First-principles data

Q: What does DFT (r2SCAN) give for LiBi$_{4}$Sb$_{3}$O$_{14}$ (C2/c) (remark: without LO-TO splitting)?
A: The top optical phonon is 760 cm⁻¹.

Task: estimate the r2SCAN+rVV10 and r2SCAN result for monoclinic Ga₂TeSeS (Cc).
Answer: largest shear thickness coupling k2 1.3 %, largest clamped film e31f 0.24 C/m² and largest harvesting figure 0.48 GPa

Task: estimate the r2SCAN+rVV10 result for hexagonal La(0001)/orthorhombic ScAlN$_{2}$(010) [wurtzite (10-10)] (remark: this method failed a lab check: work of separation).
Answer: work of separation 1.94 J/m²

When CaWO4 (I41/a) is measured, the bulk modulus is 78 GPa.
Q: What does DFT (r2SCAN) give for CaWO4 (P2/c)?
A: The hydrostatic bulk modulus is 68.2 GPa.

Task: estimate the SCAN result for Ba$_{4}$ScCrW$_{2}$O$_{12}$ (R$\bar{3}$m).
Answer: density 7.60 g/cm³ and states at Fermi level 0.18 per eV per atom

Task: estimate the DFT (r2SCAN) result for ZrPtGa (P-62m).
Answer: electrons per atom (filled shells, Ga 4p) 2.4 and band centre from the Fermi level (filled shells, Ga 4p) -3.37 eV

Task: estimate the BLYP result for Hf$_{4}$BC$_{3}$ (Pm$\bar{3}$m) (uniaxial strain ∥ [111]: +1.6%).
Answer: density of states within about 0.2 eV of the Fermi level 0.279 states/eV per atom, energy relative to the unstrained cell 3.576 meV/atom and uniaxial stress, positive in tension 5.352 GPa

Q: What does DFT (r2SCAN) give for RbIn(SeO$_{4}$)$_{2}$ (R$\bar{3}$) (300 K)?
A: The median speed (heat carriers along the worst direction) is 1.1 km/s.

Q: What does DFT (r2SCAN) give for CuZn$_{3}$ (Pmmn)?
A: The states at the Fermi level is 0.21 per eV per atom.

Q: What does r2SCAN+rVV10 give for monoclinic Cs₃USe₄ (P2/c)?
A: The sizes of spin moments (with spin-orbit coupling, U) is 1.21 μB.

Task: estimate the DFT (r2SCAN) result for Ba$_{4}$Ru$_{3}$O$_{10}$ (Cmce) (remark: without LO-TO splitting).
Answer: top optical phonon 705 cm⁻¹

Q: What does DFT (r2SCAN) give for Ag$_{7}$Au$_{2}$ (P$\bar{3}$1m)?
A: The colour CIELAB (L*) is 97, the colour CIELAB (a*) is -6, the colour CIELAB (b*) is 16 and the colour CIELAB (C*) is 17.

Q: What does r2SCAN with HSE06 band edges give for N on P's site in MnP4 (Cc) (site 4a at 0.29 0.06 0.52, in the growth that favours it most)?
A: The formation energy with Fermi level in mid gap is 2.13 eV.

Q: What does SevenNet-l3i5 (machine-learned potential) give for Pt$_{2}$Ag$_{3}$ (Immm)?
A: The lowest optical phonon at the zone centre (negative if imaginary) is 38.11 cm⁻¹.

Q: What does DFT (r2SCAN) give for K2Na2LiReO6 (C2/m)?
A: The energy of formation is -1.9 eV per atom.

Task: estimate the DD-RSH-CAM result for V$_{\mathrm{O}}$ in CaAl$_{2}$O$_{4}$ (P2$_{1}$/m) (2e site (0.64, 0.25, 0.07)) (remark: further charges may be stable).
Answer: transition level above valence band (+2/+1) 5.04 eV, transition level below conduction band (+2/+1) 3.74 eV, transition level above valence band (+1/0) 5.61 eV and transition level below conduction band (+1/0) 3.17 eV